DFT results

holmium cobalt silicide (Ho2CoSi2) [No. 12]; DFT-PBE; volume of the unit cell (20 atoms): 370.8 Å³; volume per atom: 18.54 Å³
indium aluminum phosphide (InAlP2) [No. 160]; SevenNet-0 (machine-learned potential); volume of the unit cell (hexagonal axes): 562.5 Å³; number of formula units Z: 6
Cs2SSe3Sn2Sr [No. 8]; PET-MAD-S 1.6 (machine-learned potential); volume of the unit cell (Z = 2): 625.9 Å³
rutile F2Ni [No. 136]; DFT-PBEsol; volume of the unit cell (6 atoms): 65.26 Å³
GaAl3O6 [R-3]; DFT-PBE; volume of the unit cell (hexagonal axes): 545.2 Å³; number of atoms in the cell: 60; volume per atom: 9.087 Å³
Mg2Sc3Ni2 [Cmmm]; DFT (r2SCAN); volume of the unit cell (14 atoms): 272.4 Å³
La5Sc4Au4 [I4/m]; DFT (r2SCAN); volume of the unit cell: 707.7 Å³; number of atoms in the cell: 26
GeNb2O7 [No. 15]; r2SCAN+rVV10; volume of the unit cell: 437.6 Å³; number of formula units Z: 4
Ta-Mo-Rh compound Ta3Mo2Rh [No. 123]; DFT-PBEsol; volume of the unit cell (Z = 1): 96.74 Å³
rubidium palladium hydride (Rb2PdH2) [No. 139]; MS2; volume of the unit cell (Z = 2): 238.4 Å³
GaBNSb [P3m1]; DFT (LDA); volume of the unit cell (4 atoms): 63.15 Å³
Fe-Co-Ni compound FeCo4Ni4 [No. 139]; DFT (r2SCAN); volume of the unit cell: 193.1 Å³; number of formula units Z: 2
Pb15CuZr16O48 [P1]; DFT (r2SCAN); volume of the unit cell: 1168 Å³; number of atoms in the cell: 80
TiTa3Nb2C3 [Cm]; DFT (r2SCAN); volume of the unit cell (Z = 2): 248.1 Å³
lithium manganese oxide (Li2MnO2) [No. 1]; r2SCAN+rVV10; volume of the unit cell (Z = 2): 101.2 Å³; volume per atom: 10.12 Å³
Mg-Hf-Ni-Pd compound MgHfNiPd [No. 35]; DFT-PBEsol; volume of the unit cell (Z = 6): 387.0 Å³; volume per atom: 16.12 Å³
GeInNaS4 [No. 82]; DFT-PBEsol; volume of the unit cell: 367.0 Å³; number of formula units Z: 2
B4PSb3 [R3m]; DFT-PBEsol; volume of the unit cell (hexagonal axes): 389.3 Å³; number of atoms in the cell: 24
Cs2Ga2Bi2O [C2/m]; DFT-PBEsol; volume of the unit cell: 436.0 Å³; number of formula units Z: 2; volume per atom: 31.14 Å³
indium aluminum sulfide (InAlS3) [No. 36]; r2SCAN+D3(BJ); volume of the unit cell: 443.8 Å³; number of atoms in the cell: 20
Hf-In compound HfIn [No. 10]; DFT (r2SCAN); volume of the unit cell (6 atoms): 128.9 Å³
BCScTa [No. 63]; DFT (r2SCAN); volume of the unit cell (16 atoms): 196.5 Å³
titanium oxide (TiO2) [No. 62]; PET-OMAD-S (machine-learned potential); volume of the unit cell: 197.9 Å³; number of formula units Z: 4; volume per atom: 16.49 Å³
Mg3STe3Zn [No. 160]; r2SCAN+D4; volume of the unit cell (hexagonal axes): 699.9 Å³; number of formula units Z: 3